With r2SCAN+rVV10, we obtain for GeTeSe in P21/m an E_exfol of 24.8 meV/Å^2, an E_exf of 130 meV per atom, a monolayer E_vac − E_VBM of 4.62 eV and an electron affinity of an isolated layer of 4.45 eV.
With r2SCAN+rVV10, we obtain for AgCu₂Se₂ in P3̄m1 an E_exfol of 21.4 meV/Å^2, an E_exf of 57 meV per atom, an exfoliation energy from a more stable stacking of 24.1 meV/Å^2, a density of states D(E_F) of the free-standing layer of 0.42 per eV per atom and a work function W of the 2D sheet of 5.74 eV.